DFT results

SnSi2 (space group Cm) / PET-MAD-S 1.6 (machine-learned potential) / unit cell volume 592.1 Å³ / number of atoms in the cell 24
Ba2GaTaO6 (space group P4/mmm) / GGA-PBEsol / unit cell volume (Z = 1) 131.2 Å³
alpha-Zn3P2 (space group P42/nmc) / PBE0 / unit cell volume (Z = 8) 745.2 Å³ / volume per atom 18.63 Å³
GaAl3O6 (space group Ia-3) / r2SCANh / unit cell volume 718.4 Å³ / number of formula units Z 8
spinel MnGa2O4 / GGA-PBEsol / unit cell volume (56 atoms) 600.1 Å³
antiperovskite Fe3PtN / GGA-PBEsol / unit cell volume 54.75 Å³ / number of formula units Z 1
Lu2VNiO6 (space group R-3) / MACE-MPA-0 (machine-learned potential) / unit cell volume (hexagonal axes, 30 atoms) 348.7 Å³
MgAg2Zn (space group Imm2) / r²SCAN / unit cell volume 133.0 Å³ / number of formula units Z 2